DFT results

InRuO4 [I41md, no. 109] was studied in r²SCAN, where its maximum altermagnetic spin splitting equals 0.46 eV, its mean altermagnetic band splitting equals 0.102 eV and its energy by which the lowest altermagnetic ordering is favored over its best non-AM competitor equals 16.1 meV per magnetic atom.